DFT results

Within r2SCAN+rVV10 with HSE06 band edges, an O vacancy ($\mathrm{V_{O}}$) in Ba$_2$OSe in Pmn2$_1$, #31 (remark: further charges may be stable) is found to have an unpaired-electron count n$_{unp}$ at a net charge of +2 of 0.00, an unpaired-electron count n$_{unp}$ at a net charge of +1 of 1 and an unpaired-electron count n$_{unp}$ at a net charge of 0 of 0.00.